Computed values

- Zr-Tc-Zn compound Zr5TcZn4 (space group #123), (001) slab: RPBE (remark: on the Zr side of (001), with the saddle 2.26 eV below the gas) DFT-RPBE CO2 dissociation barrier starting from the gas-phase molecule 0.00 eV